Formula	Symmetry	Theory	Remark	Result
SrCu2SiS4	I-42m	PBEsol	-	volume of the conventional unit cell 306.7 Å³; number of atoms in the cell 16
BaSr3Ti4O12	I4mm	HSE06	-	volume of the conventional unit cell 484.0 Å³; number of formula units Z 2
monoclinic YSc3AlN5	No. 8	PBEsol	-	volume of the conventional unit cell (Z = 2) 226.7 Å³
L12 ZrIr3	No. 221	PET-OMat-S (machine-learned potential)	-	volume of the conventional unit cell 62.91 Å³; number of formula units Z 1
hexagonal CrRhAs	No. 189	MACE-MPA-0 (machine-learned potential)	not the ground state	volume of the conventional unit cell (9 atoms) 136.2 Å³; volume per atom 15.13 Å³
RhCo	R-3m	SevenNet-l3i5 (machine-learned potential)	-	volume of the conventional unit cell (hexagonal axes) 75.08 Å³; number of formula units Z 3
trigonal CsTi3Pb2Bi3	No. 164	r²SCAN+rVV10	-	volume of the conventional unit cell (9 atoms) 276.6 Å³; volume per atom 30.73 Å³
orthorhombic silicon carbide	No. 44	PET-MAD-S 1.6 (machine-learned potential)	-	volume of the conventional unit cell 127.1 Å³; number of atoms in the cell 12; volume per atom 10.59 Å³
alpha-tin	-	AM05	-	volume of the conventional unit cell 282.1 Å³; number of atoms in the cell 8; volume per atom 35.26 Å³
triclinic PdS6Br2	No. 2	r²SCAN+rVV10	-	volume of the conventional unit cell (9 atoms) 212.3 Å³
cubic TiOsFeAl	No. 216	PBEsol	-	volume of the conventional unit cell 209.5 Å³; number of formula units Z 4
trigonal Sn4Te2S3Se3	No. 156	r²SCAN+D3(BJ)	-	volume of the conventional unit cell 321.7 Å³; number of atoms in the cell 12; volume per atom 26.80 Å³
monoclinic Ni7RhPd2	No. 5	HSE06	-	volume of the conventional unit cell 253.2 Å³; number of atoms in the cell 20
monoclinic Ag7ZrF15	No. 8	r2SCAN	-	volume of the conventional unit cell (Z = 2) 661.0 Å³
tetragonal CdPb	No. 123	r2SCAN	-	volume of the conventional unit cell (Z = 1) 53.80 Å³
rhombohedral Eu7Er8NbTe16	No. 166	r²SCAN+rVV10	-	volume of the conventional unit cell (hexagonal axes) 2870 Å³; number of atoms in the cell 96; volume per atom 29.90 Å³
cubic Ba2LuIrO6	No. 225	r2SCAN	-	volume of the conventional unit cell (40 atoms) 568.8 Å³
L12 Pd3Sn	No. 221	PBE	-	volume of the conventional unit cell 65.90 Å³; number of atoms in the cell 4; volume per atom 16.47 Å³
Li5Pd4Pt	P4/m	r2SCAN	-	volume of the conventional unit cell (10 atoms) 128.6 Å³
orthorhombic TaNbWVS8	No. 25	rVV10	-	volume of the conventional unit cell (Z = 1) 231.4 Å³
hexagonal KNaSe	No. 189	r²SCAN+rVV10	-	volume of the conventional unit cell 247.8 Å³; number of formula units Z 3
Rb2MoCl6	Fm-3m	PBEsol	-	volume of the conventional unit cell 972.0 Å³; number of formula units Z 4
orthorhombic diiron carbide	No. 58	HSE06	doubtful	volume of the conventional unit cell (Z = 2) 58.96 Å³; volume per atom 9.826 Å³
cubic AuPdSn	No. 216	LDA	-	volume of the conventional unit cell 239.4 Å³; number of atoms in the cell 12; volume per atom 19.95 Å³
orthorhombic Y4AuCSb	No. 63	r2SCAN	-	volume of the conventional unit cell 696.4 Å³; number of atoms in the cell 28; volume per atom 24.87 Å³
rhombohedral Ni2Ti2As3F3	No. 146	PBE	-	volume of the conventional unit cell (hexagonal axes) 588.3 Å³; number of formula units Z 3; volume per atom 19.61 Å³
trigonal PbHgSnS3	No. 156	PBEsol	-	volume of the conventional unit cell (Z = 1) 138.6 Å³
Mg2TaCu	I4/mmm	PBEsol	-	volume of the conventional unit cell (Z = 4) 271.0 Å³; volume per atom 16.94 Å³
TaTi2CN2	Cm	PET-OMat-S (machine-learned potential)	-	volume of the conventional unit cell 125.6 Å³; number of atoms in the cell 12
rhombohedral Li4PdCdAl2	No. 160	PBE	-	volume of the conventional unit cell (hexagonal axes) 375.2 Å³; number of formula units Z 3; volume per atom 15.63 Å³
Cu5S3Se2	R3m	LDA	-	volume of the conventional unit cell (hexagonal axes, 30 atoms) 534.0 Å³
trigonal TaNi2As2	No. 164	r2SCAN	-	volume of the conventional unit cell 75.40 Å³; number of atoms in the cell 5